Computed values

## rhombohedral Ir2Se3 [R-3c, no. 167]
r²SCAN results
cell volume V (hexagonal axes, Z = 6): 572.7 Å³
volume per atom: 19.09 Å³

## tetragonal Pt2RhIn [I4/mmm, no. 139]
r²SCAN results
cell volume V (8 atoms): 127.7 Å³

## cubic Sc3AlO [Pm-3m, no. 221]
MACE-MPA-0 (machine-learned potential) results
cell volume V (5 atoms): 84.95 Å³
volume per atom: 16.99 Å³

## orthorhombic PbCu3TeO7 [Pnma, no. 62]
r²SCAN+U results
cell volume V: 589.9 Å³
number of atoms in the cell: 48
volume per atom: 12.29 Å³

## orthorhombic ZrNbAl6 [Amm2, no. 38]
PET-MAD-S 1.6 (machine-learned potential) results
cell volume V: 787.2 Å³
number of atoms in the cell: 48

## trigonal Ba2CaS3 [P-3m1, no. 164]
GGA-PBEsol results
cell volume V: 170.5 Å³
number of formula units Z: 1
volume per atom: 28.41 Å³

## cubic MgHfNi4 [F-43m, no. 216]
r²SCAN results
cell volume V (Z = 4): 311.3 Å³

## orthorhombic Li2AuAs [Cmcm, no. 63]
r²SCAN results
cell volume V: 282.0 Å³
number of atoms in the cell: 16
volume per atom: 17.62 Å³

## cubic NbCo2Ag [Pm-3m, no. 221]
rMS-RPBEl results
cell volume V: 220.9 Å³
number of atoms in the cell: 16
volume per atom: 13.80 Å³

## 2H-AgGaO2
LDA results
cell volume V (Z = 2): 91.73 Å³

## orthorhombic La3Al4 [Immm, no. 71]
SG4 results
cell volume V: 373.5 Å³
number of formula units Z: 2
volume per atom: 26.68 Å³

## orthorhombic Cs4Cu3Ag [Pmm2, no. 25]
HISS results
cell volume V (Z = 1): 348.9 Å³
volume per atom: 43.61 Å³

## K2NH5 [Cm]
GGA-PBEsol results
cell volume V (Z = 2): 243.0 Å³

## cubic NbRuCoIr [F-43m, no. 216]
MS-PBEl results
cell volume V: 229.6 Å³
number of atoms in the cell: 16
volume per atom: 14.35 Å³

## orthorhombic In4GaAs5 [Imm2, no. 44]
CHGNet 0.3.0 (machine-learned potential) results
cell volume V (20 atoms): 567.4 Å³

## AlBNAs [R3m]
PET-OMat-S (machine-learned potential) results
cell volume V (hexagonal axes, Z = 3): 152.2 Å³

## monoclinic Mg3Cd2HgTe6 [Cm, no. 8]
HSE results
cell volume V (24 atoms): 828.7 Å³

## cubic La3Ni7Ge [Pn-3m, no. 224]
r²SCAN results
cell volume V: 728.6 Å³
number of formula units Z: 4
volume per atom: 16.56 Å³

## monoclinic Bi2Hg3S2Cl8 [C2/m, no. 12]
RPBE results
remark: it relaxed far from the starting structure
cell volume V (Z = 2): 1053 Å³
volume per atom: 35.09 Å³

## tetragonal Sr5Mg21Ge15 [P4/m, no. 83]
r²SCAN results
cell volume V (41 atoms): 924.1 Å³
volume per atom: 22.54 Å³

## CdSnO2 [P4mm]
PBE+D3(BJ) results
cell volume V: 68.11 Å³
number of atoms in the cell: 4

## tetragonal Sr2InO3F [P4/nmm, no. 129]
r²SCAN results
cell volume V (Z = 2): 220.4 Å³
volume per atom: 15.74 Å³

## Sn2GePb [Pm]
PET-OMat-S (machine-learned potential) results
cell volume V (12 atoms): 419.4 Å³

## monoclinic NaPu2F9 [Cc, no. 9]
r²SCAN+U results
cell volume V (Z = 4): 660.0 Å³